First-principles data

DFT (PBEsol) gives Zr₃Hf₂TiGe₂P in Ama2 a density of states within about 0.4 eV of the Fermi level of 0.455 states/eV per atom and an energy relative to the Amm2 order with 67% unlike pairs of 3.780 meV/atom.
r²SCAN+rVV10 predicts that K₂CaUSe₄ in P2/m has an energy above hull of 0.0 meV/atom, a cohesive energy of 4.40 eV/atom and a density of 4.74 g/cm³.